DFT results

O5 Ta2 (space group C2/m), -1% equibiaxial strain in (100) by DFT-r2SCAN -> ε(0) 20.4 [experimental value: unstrained O5 Ta2 (amorphous): static permittivity 25]
Cs1 Na1 O2 Zn1 (space group C2/c) by DFT-PBEsol -> ε(0) 12.6
Ga1 Hf1 Li1 Pd1 (space group F-43m) by SOGGA -> ε(0) 25.3
Ba1 Cs1 P1 S4 (space group Pnma) by r2SCAN and r2SCAN+rVV10 -> ε(0) 8.8
In1 Na3 O3 (space group P-1) by DFT-r2SCAN -> ε(0) 7.7
Bi3 Cl1 O4 (space group C2/c) by DFT-r2SCAN -> ε(0) 24.1
F1 O3 P1 Rb2 (space group Pnma) by DFT-r2SCAN -> ε(0) 6.0
marinite Li2Co(SO4)2 by r2SCAN+U and HSE06 -> ε(0) 5.8
CuInCl4 (space group I-4) by DFT-PBEsol (remark: doubtful) -> ε(0) 6.1
In2 Li2 S1 Te3 (space group C2) by DFT-r2SCAN -> ε(0) 9.1
Au1 Br4 K5 (space group C2/m) by DFT-PBEsol -> ε(0) 5.6
Na3Li3Fe2F12 (space group Ia-3d) by r2SCAN+U and HSE06 -> ε(0) 6.1